DFT results

Sc2Ir2Zn in Immm was studied in r2SCAN meta-GGA, where its unscreened Drude plasma frequency ħω_p equals 4.14 eV, its smallest principal Drude plasma energy ħω_p equals 3.16 eV, its position of the lowest plasmon resonance equals 12.38 eV, its solar absorptivity of the opaque material equals 46 %, its luminous transmittance T_lum for a 10 nm thin film equals 31 % and its hyperbolic window width equals 0.00 eV. Within r2SCAN meta-GGA, ThCo2Si2 in I4/mmm is found to have an unscreened Drude plasma frequency ħω_p of 4.30 eV, a smallest principal Drude plasma energy ħω_p of 3.80 eV, a position of the lowest plasmon resonance of 16.63 eV, a solar absorptivity of the opaque material of 51 %, a luminous transmittance T_lum for a 10 nm thin film of 32 % and a hyperbolic window width of 0.00 eV.